TiNi14Sn [P4/mmm] by r2SCAN => sizes of spin moments (with spin-orbit coupling, Ti) 0.21 μB, net spin moment (with spin-orbit coupling) 6.80 μB per formula unit
thallium barium ruthenium fluoride Tl2BaRuF8 [#10] by r2SCAN => sizes of spin moments (with spin-orbit coupling, Ru) 1.13 μB
potassium bismuth chromium chloride KBiCrCl6 [#15] by r2SCAN+U+rVV10 => sizes of spin moments (with spin-orbit coupling, Cr) 3.45 μB, net spin moment (with spin-orbit coupling) 3.99 μB per formula unit
barium nickel platinum germanide Ba2NiPt4Ge3 [#115] by r2SCAN => sizes of spin moments (with spin-orbit coupling, Ni) 0.78 μB